DFT results

compound & symmetry & case & functional & remark & result \\
\hline
ZnCd$_{2}$O$_{3}$ & Imm2, #44 & Al replacing Zn (Al$_{Zn}$), in the growth regime where the defect forms most readily & r2SCAN with HSE06 band edges & further charges may be stable; Its formation energy is below zero at every Fermi level, so either the crystal takes up this defect in bulk, or a competing phase that would limit it isn't listed & defect formation energy of the +1 charge state for E$_{F}$ at the valence band edge -2.08 eV \\
InAlN2 & Pmc21 & Mg on In's site, in equilibrium with the phases into which the crystal would decompose & r2SCAN with HSE06 band edges & further charges may be stable & defect formation energy of the 0 charge state for E$_{F}$ at the valence band edge 1.53 eV; defect formation energy of the -1 charge state for E$_{F}$ at the valence band edge 2.12 eV \\
YAl3N4 & Cm & Y on Al's site, site 2a at 0.24 0 0.89, in the growth that favours it most & r2SCAN with HSE06 band edges & - & defect formation energy of the 0 charge state for E$_{F}$ at the valence band edge 0.30 eV; defect formation energy of the -1 charge state for E$_{F}$ at the valence band edge 4.49 eV \\
Sc$_{2}$TeSe$_{2}$ & Immm, #71 & Mg replacing Sc (Mg$_{Sc}$), in the growth regime where the defect forms most readily & r2SCAN+rVV10 with HSE06 band edges & - & defect formation energy of the 0 charge state for E$_{F}$ at the valence band edge 1.02 eV; defect formation energy of the -1 charge state for E$_{F}$ at the valence band edge 1.03 eV \\
chalcopyrite SnMgAs$_{2}$ & - & Sb replacing Sn (Sb$_{Sn}$), in the growth regime where the defect forms most readily & r2SCAN+rVV10 with HSE06 band edges & - & defect formation energy of the +1 charge state for E$_{F}$ at the valence band edge 0.01 eV; defect formation energy of the 0 charge state for E$_{F}$ at the valence band edge 1.13 eV; defect formation energy of the -1 charge state for E$_{F}$ at the valence band edge 2.65 eV \\
stannite-type SnZnAg$_{2}$S$_{4}$ & - & Ag vacancy defect (Vac$_{Ag}$), in the growth regime where the defect forms most readily & r2SCAN with HSE06 band edges & - & defect formation energy of the +1 charge state for E$_{F}$ at the valence band edge 1.10 eV; defect formation energy of the 0 charge state for E$_{F}$ at the valence band edge 1.10 eV; defect formation energy of the -1 charge state for E$_{F}$ at the valence band edge 1.20 eV \\
Mg3Nb6O11 & P-3m1 & O vacancy, site 2d at 1/3 2/3 0.81, in the growth that favours it most & r2SCAN with HSE06 band edges & - & defect formation energy of the 0 charge state for E$_{F}$ at the valence band edge 0.90 eV \\
ordered Mg$_{0.5}$Hg$_{0.5}$SiP$_{2}$ & I$\bar{4}$, #82 & Si vacancy defect (Vac$_{Si}$), 2d position, fractional coordinates 0, 0.5, 0.75, optimal growth conditions for forming this defect & r2SCAN with HSE06 band edges & further charges may be stable & defect formation energy of the -2 charge state for E$_{F}$ at the valence band edge 5.86 eV; defect formation energy of the -3 charge state for E$_{F}$ at the valence band edge 8.04 eV; defect formation energy of the -4 charge state for E$_{F}$ at the valence band edge 10.00 eV \\
Cs$_{3}$ZnH$_{5}$ & I4/mcm, No. 140 & interstitial lithium, in equilibrium with the phases into which the crystal would decompose & r2SCAN with HSE06 band edges & further charges may be stable & defect formation energy of the +1 charge state for E$_{F}$ at the valence band edge -1.25 eV; defect formation energy of the 0 charge state for E$_{F}$ at the valence band edge 2.07 eV \\
K$_{2}$CdSe$_{2}$O$_{6}$ & R$\bar{3}$m, #166 & Cd-on-K antisite (Cd$_{K}$), in the growth regime where the defect forms most readily & r2SCAN with HSE06 band edges & - & defect formation energy of the +1 charge state for E$_{F}$ at the valence band edge -0.85 eV; defect formation energy of the 0 charge state for E$_{F}$ at the valence band edge 2.29 eV; defect formation energy of the -1 charge state for E$_{F}$ at the valence band edge 5.81 eV; defect formation energy of the -2 charge state for E$_{F}$ at the valence band edge 10.93 eV; defect formation energy of the -3 charge state for E$_{F}$ at the valence band edge 15.69 eV \\
HgBeTe2 & I-42d & interstitial Te, in the growth that favours it most & r2SCAN+rVV10 with HSE06 band edges & - & defect formation energy of the +2 charge state for E$_{F}$ at the valence band edge 1.82 eV; defect formation energy of the +1 charge state for E$_{F}$ at the valence band edge 2.06 eV; defect formation energy of the 0 charge state for E$_{F}$ at the valence band edge 2.59 eV; defect formation energy of the -1 charge state for E$_{F}$ at the valence band edge 4.45 eV; defect formation energy of the -2 charge state for E$_{F}$ at the valence band edge 5.96 eV \\
AgCu$_{2}$TaSe$_{4}$ & P$\bar{4}$2m, No. 111 & substitutional samarium on the silver site, in the growth that favours it most & r2SCAN+rVV10 with HSE06 band edges & - & defect formation energy of the +2 charge state for E$_{F}$ at the valence band edge 1.58 eV; defect formation energy of the +1 charge state for E$_{F}$ at the valence band edge 2.35 eV; defect formation energy of the 0 charge state for E$_{F}$ at the valence band edge 3.89 eV; defect formation energy of the -1 charge state for E$_{F}$ at the valence band edge 6.05 eV \\
wolframite-type WMgO$_{4}$ & P2/c, #13 & C replacing O (C$_{O}$), 4g (0.28, 0.39, 0.06), in the defect's most favourable growth limit & r2SCAN with HSE06 band edges & further charges may be stable & defect formation energy of the +4 charge state for E$_{F}$ at the valence band edge -5.61 eV; defect formation energy of the +3 charge state for E$_{F}$ at the valence band edge -3.18 eV; defect formation energy of the +1 charge state for E$_{F}$ at the valence band edge 2.09 eV; defect formation energy of the 0 charge state for E$_{F}$ at the valence band edge 5.07 eV; defect formation energy of the -1 charge state for E$_{F}$ at the valence band edge 8.17 eV \\
Sn$_{3}$Ba$_{2}$O$_{8}$ & C2/m, #12 & K replacing Ba (K$_{Ba}$), in the growth regime where the defect forms most readily & r2SCAN with HSE06 band edges & - & defect formation energy of the +1 charge state for E$_{F}$ at the valence band edge 1.30 eV; defect formation energy of the 0 charge state for E$_{F}$ at the valence band edge 1.43 eV; defect formation energy of the -1 charge state for E$_{F}$ at the valence band edge 2.59 eV \\
BeTe & F$\bar{4}$3m, #216 & N replacing Te (N$_{Te}$), in the growth regime where the defect forms most readily & r2SCAN with HSE06 band edges & - & defect formation energy of the 0 charge state for E$_{F}$ at the valence band edge 3.22 eV; defect formation energy of the -1 charge state for E$_{F}$ at the valence band edge 3.35 eV \\
Ag$_{2}$SiO$_{3}$ & P2$_{1}$2$_{1}$2$_{1}$, #19 & Cl replacing O (Cl$_{O}$), 4a site at x = 0.1, y = 0.94, z = 0.96, in equilibrium with the competing phases the host would decompose into & r2SCAN with HSE06 band edges & - & defect formation energy of the +1 charge state for E$_{F}$ at the valence band edge 1.48 eV; defect formation energy of the 0 charge state for E$_{F}$ at the valence band edge 3.40 eV; defect formation energy of the -1 charge state for E$_{F}$ at the valence band edge 5.89 eV \\